DFT results

| crystal | space group | case | functional | remark | result |
|---|---|---|---|---|---|
| orthorhombic Zr₂HIBr₅ | Amm2, orthorhombic | species: H2, start: crystal | optB86b-vdW | the crystal is unstable | average E_des (full H₂ desorption) -0.54 eV per molecule |
| trigonal MgBa₂H₆ | P3̄m1, trigonal | species: H2 | r2SCAN | - | average E_des (full H₂ desorption) 1.66 eV per molecule; total releasable H₂ content by weight 1.98 % |